r2SCAN run on O10 P3 Rb1 Zn2 in C2/c, #15 finished: density-of-states mass of conduction electrons = 0.54 m₀, CB effective density of states at 300 K = 9.9e+18 cm^-3, E_CB2 − E_CB1 = 1.86 eV, hole effective mass = 40 m₀, effective hole mass for density of states calculations = 27 m₀, NV (300 K) = 3.6e+21 cm^-3
r2SCAN+rVV10 run on C₆H₈AgIN₂ in P-1, #2 finished: density-of-states mass of conduction electrons = 3.7 m₀, CB effective density of states at 300 K = 1.8e+20 cm^-3, E_CB2 − E_CB1 = 0.00 eV, hole effective mass = 1.6 m₀, effective hole mass for density of states calculations = 4.6 m₀, NV (300 K) = 2.5e+20 cm^-3
r2SCAN+U run on O5 P1 W1 in Pna2₁, #33 finished: density-of-states mass of conduction electrons = 4.7 m₀, CB effective density of states at 300 K = 2.6e+20 cm^-3, energy distance to the next-lowest conduction band with the same spin orientation = 0.00 eV, E_CBM(opposite spin) − E_CBM = 0.60 eV, hole effective mass = 2.8 m₀, effective hole mass for density of states calculations = 4.1 m₀
r2SCAN run on magnesium zinc tungsten oxide MgZn₂WO₆ in R3, #146 finished: density-of-states mass of conduction electrons = 4.3 m₀, CB effective density of states at 300 K = 2.3e+20 cm^-3, E_CB2 − E_CB1 = 0.31 eV, hole effective mass = 2.5 m₀, effective hole mass for density of states calculations = 4.1 m₀, NV (300 K) = 2.1e+20 cm^-3